Crystal  Space group  Method  Average linear thermal expansion coefficient at 300 K (machine-learning potential) [10⁻⁶/K]  Mean linear thermal expansion coefficient from 300 to 1000 K predicted by a machine-learning potential [10⁻⁶/K]  Average Grüneisen parameter at 300 K from a machine-learning potential  α_V K_T (300 K, ML potential) [MPa/K]  MLIP-predicted coefficient of thermal expansion α_a at 300 K [10⁻⁶/K]  Linear thermal expansion coefficient along the b axis at 300 K from a machine-learned potential [10⁻⁶/K]
orthorhombic BeSiN2  Pna21  a learned potential, quasi-harmonic to first order, on a structure that the potential relaxed and DFT didn't  3.2  5.6  0.89  2.23  3.2  3.5